Simulation summary

Fe2PtPd in Pmmm, #47 by WC (remark: another spin order may be lower) => net moment per formula unit 6.60 μB
CsAgCl2 in Cmcm, #63 by HSE06+D3 => net moment per formula unit 0.00 μB